Ti4NbN5 (R-3m) was studied in DFT (r2SCAN), where its cell volume V (hexagonal axes) equals 291.9 Å³ and its number of formula units Z equals 3.
Within PET-OMat-S (machine-learned potential), LiZn (Fd-3m) is found to have a cell volume V (Z = 8) of 233.3 Å³ and a volume per atom of 14.58 Å³.
Within r2SCAN+rVV10, lithium gallium selenide (I-42d) is found to have a cell volume V of 367.5 Å³ and a number of atoms in the cell of 16.
Within r2SCAN+rVV10, Sc5ZrN4 (P2/m) is found to have a cell volume V (Z = 1) of 141.6 Å³.
Cd2STe (P-4m2) was studied in PET-OMat-S (machine-learned potential), where its cell volume V equals 123.9 Å³ and its number of formula units Z equals 1.
Ra2MnSiO6 (Pmc21) was studied in r2SCAN+U, where its cell volume V (Z = 2) equals 322.0 Å³ and its volume per atom equals 16.10 Å³.
Within DFT (r2SCAN), lithium metagermanate (Cmc21) is found to have a cell volume V (Z = 4) of 253.4 Å³.
Within DFT (r2SCAN), La2InGe2 (P4/mbm) is found to have a cell volume V (Z = 2) of 265.5 Å³ and a volume per atom of 26.55 Å³.
Within r2SCAN+U, dicesium hexachloroplutonate (P-3m1) is found to have a cell volume V (9 atoms) of 297.6 Å³ and a volume per atom of 33.07 Å³.
YHf2Ta (Pmm2) was studied in PET-OMat-S (machine-learned potential), where its cell volume V equals 92.09 Å³, its number of atoms in the cell equals 4 and its volume per atom equals 23.02 Å³.
CsSnTe2 (C2/m) was studied in r2SCAN+rVV10, where its cell volume V equals 1370 Å³ and its number of formula units Z equals 8.
ordered In0.5Al0.5Si (P4/mmm) was studied in DFT (PBEsol), where its cell volume V (4 atoms) equals 72.82 Å³.
Within DFT (r2SCAN), ordered Mg0.25Hg0.75 (Imm2) is found to have a cell volume V of 189.2 Å³ and a number of atoms in the cell of 8.
Within DFT (LDA), Fe4Ni (Fmmm) is found to have a cell volume V (Z = 4) of 207.2 Å³ and a volume per atom of 10.36 Å³.
Within SevenNet-0 (machine-learned potential), Sr3SnGe2F18 (Immm) is found to have a cell volume V of 953.2 Å³ and a number of atoms in the cell of 48.
Within DFT (r2SCAN), Na4HgSb2 (R-3m) is found to have a cell volume V (hexagonal axes, Z = 3) of 708.3 Å³.
Within DFT (r2SCAN), K3Cd16 (P4/nnc) is found to have a cell volume V of 971.3 Å³ and a number of atoms in the cell of 38.
Within DFT (r2SCAN), lanthanum aluminate (I4/mcm) is found to have a cell volume V (Z = 4) of 218.0 Å³.
LaYAl2O6 (Imm2) was studied in DFT (r2SCAN), where its cell volume V equals 210.7 Å³, its number of atoms in the cell equals 20 and its volume per atom equals 10.54 Å³.
Within hybrid DFT (HSE06), Ba16TiOsW6O40 (Cm) is found to have a cell volume V (Z = 2) of 1975 Å³ and a volume per atom of 15.43 Å³.
NbMo5 (Cmmm) was studied in optPBE-vdW, where its cell volume V (12 atoms) equals 195.0 Å³.
Ti2V4O9 (P-3c1) was studied in r2SCAN+rVV10, where its cell volume V equals 301.8 Å³ and its number of atoms in the cell equals 30.
Within DFT (r2SCAN), VRu (P4/mmm) is found to have a cell volume V of 26.63 Å³ and a number of atoms in the cell of 2.
Within DFT (PBEsol), VGaS2 (R-3m) is found to have a cell volume V (hexagonal axes) of 204.5 Å³ and a number of atoms in the cell of 12.